Ag2BCuN2 in I4/mmm by PBEsol => conventional cell volume (Z = 2) 158.3 Å³
Sc2Te3 in C2/m by r2SCAN+rVV10 => unit cell volume 593.2 Å³, number of atoms in the cell 20